{"compound": "VRhSn", "space_group": "F-43m", "method": "r²SCAN", "electron Frohlich coupling": 0.152, "electron polaron binding [meV]": 5.0, "electron polaron mass [m_e]": 0.42, "mean longitudinal polar phonon [meV]": 33}
{"compound": "Pr2Be2GeO7", "space_group": "P-42_1m", "method": "r²SCAN", "electron Frohlich coupling": 1.96, "electron polaron binding [meV]": 138, "electron polaron mass [m_e]": 0.77, "hole Frohlich coupling": 5.39, "hole polaron binding [meV]": 401, "hole polaron mass [m_e]": 20}
{"compound": "K2CuVS4", "space_group": "Fddd", "method": "r²SCAN+rVV10 and r²SCAN", "electron Frohlich coupling": 3.06, "electron polaron binding [meV]": 74, "electron polaron mass [m_e]": 4.4, "hole Frohlich coupling": 2.98, "hole polaron binding [meV]": 71, "hole polaron mass [m_e]": 3.8}
{"compound": "InGa2Te3", "space_group": "C2/m", "method": "r²SCAN+rVV10 and r²SCAN", "electron Frohlich coupling": 0.311, "electron polaron binding [meV]": 6.5, "electron polaron mass [m_e]": 0.28, "mean longitudinal polar phonon [meV]": 21}
{"compound": "NaTm(SO4)2", "space_group": "P2_1/m", "method": "r²SCAN", "electron Frohlich coupling": 7.87, "hole Frohlich coupling": 11.7, "mean longitudinal polar phonon [meV]": 50}
{"compound": "RbNaTiO3", "space_group": "C2/c", "method": "r²SCAN", "electron Frohlich coupling": 5.16, "electron polaron binding [meV]": 304, "hole Frohlich coupling": 6.66, "mean longitudinal polar phonon [meV]": 56}
{"compound": "LiInW2O8", "space_group": "C2/c", "method": "r²SCAN", "electron Frohlich coupling": 3.97, "electron polaron binding [meV]": 304, "hole Frohlich coupling": 3.85, "hole polaron binding [meV]": 288, "mean longitudinal polar phonon [meV]": 71}
{"compound": "La2Hf2O5Te2", "space_group": "I4/mmm", "method": "r²SCAN+rVV10 and r²SCAN", "electron Frohlich coupling": 1.42, "electron polaron binding [meV]": 75, "electron polaron mass [m_e]": 0.77}
{"compound": "1T-PtS2", "space_group": "P-3m1", "method": "r²SCAN+rVV10 and r²SCAN", "electron Frohlich coupling": 0.051, "electron polaron binding [meV]": 2.1, "electron polaron mass [m_e]": 0.32, "mean longitudinal polar phonon [meV]": 40}
{"compound": "Ca2AlSbO6", "space_group": "P2_1/c", "method": "r²SCAN", "electron Frohlich coupling": 2.05, "electron polaron binding [meV]": 159, "electron polaron mass [m_e]": 0.78, "hole Frohlich coupling": 4.42, "hole polaron binding [meV]": 357, "hole polaron mass [m_e]": 7.9}
{"compound": "GeRuS", "space_group": "Pmn2_1", "method": "r²SCAN", "electron Frohlich coupling": 0.373, "electron polaron binding [meV]": 11, "electron polaron mass [m_e]": 0.78, "hole Frohlich coupling": 0.467, "hole polaron binding [meV]": 14, "hole polaron mass [m_e]": 1.2}
{"compound": "Al2SnO5", "space_group": "Cmcm", "method": "r²SCAN", "electron Frohlich coupling": 2.10, "electron polaron binding [meV]": 154, "electron polaron mass [m_e]": 0.62, "mean longitudinal polar phonon [meV]": 71}
{"compound": "ordered Hf0.75Zr0.25S2", "space_group": "R-3m", "method": "r²SCAN+rVV10 and r²SCAN", "electron Frohlich coupling": 1.37, "electron polaron binding [meV]": 50, "electron polaron mass [m_e]": 0.69, "hole Frohlich coupling": 1.77, "hole polaron binding [meV]": 67, "hole polaron mass [m_e]": 1.2}
{"compound": "Na2B2O4(OH)4·6H2O", "space_group": "P-1", "method": "r²SCAN+rVV10 and r²SCAN", "electron Frohlich coupling": 6.75, "hole Frohlich coupling": 16.6, "mean longitudinal polar phonon [meV]": 54}
{"compound": "Na3BiMg2O6", "space_group": "C2/m", "method": "r²SCAN", "electron Frohlich coupling": 1.80, "electron polaron binding [meV]": 125, "electron polaron mass [m_e]": 0.68, "mean longitudinal polar phonon [meV]": 68}
{"compound": "ErAgTe2", "space_group": "P-42_1m", "method": "r²SCAN+rVV10 and r²SCAN", "electron Frohlich coupling": 0.748, "electron polaron binding [meV]": 13, "electron polaron mass [m_e]": 0.39, "hole Frohlich coupling": 0.786, "hole polaron binding [meV]": 14, "hole polaron mass [m_e]": 0.46}
{"compound": "Ca4Mg4Fe3H22", "space_group": "P-43m", "method": "r²SCAN", "electron Frohlich coupling": 2.60, "electron polaron binding [meV]": 144, "electron polaron mass [m_e]": 1.6, "mean longitudinal polar phonon [meV]": 53}
{"compound": "BiF5", "space_group": "I4/m", "method": "r²SCAN+rVV10 and r²SCAN", "electron Frohlich coupling": 4.34, "electron polaron binding [meV]": 166, "electron polaron mass [m_e]": 2.7, "hole Frohlich coupling": 14.2, "mean longitudinal polar phonon [meV]": 36}
{"compound": "Cu4TiSe4", "space_group": "I-42m", "method": "r²SCAN", "electron Frohlich coupling": 0.195, "electron polaron binding [meV]": 5.6, "electron polaron mass [m_e]": 1.0, "mean longitudinal polar phonon [meV]": 29}
{"compound": "NbCl4", "space_group": "C2/m", "method": "r²SCAN+rVV10 and r²SCAN", "electron Frohlich coupling": 3.04, "electron polaron binding [meV]": 87, "electron polaron mass [m_e]": 5.1, "hole Frohlich coupling": 9.41, "mean longitudinal polar phonon [meV]": 27}
{"compound": "Sr3Sc4O9", "space_group": "R3", "method": "r²SCAN", "electron Frohlich coupling": 3.32, "electron polaron binding [meV]": 192, "electron polaron mass [m_e]": 1.8, "mean longitudinal polar phonon [meV]": 55}
{"compound": "LiLa2HO3", "space_group": "Immm", "method": "r²SCAN", "electron Frohlich coupling": 2.15, "electron polaron binding [meV]": 146, "electron polaron mass [m_e]": 1.1, "hole Frohlich coupling": 2.97, "hole polaron binding [meV]": 207, "hole polaron mass [m_e]": 2.6}
{"compound": "rhombohedral KIO3", "space_group": "R3m", "method": "r²SCAN", "electron Frohlich coupling": 2.96, "electron polaron binding [meV]": 99, "electron polaron mass [m_e]": 0.97, "hole Frohlich coupling": 3.58, "hole polaron binding [meV]": 121, "hole polaron mass [m_e]": 1.7}
{"compound": "SrSbAsO6", "space_group": "P312", "method": "r²SCAN", "electron Frohlich coupling": 2.06, "electron polaron binding [meV]": 128, "electron polaron mass [m_e]": 0.65, "mean longitudinal polar phonon [meV]": 61}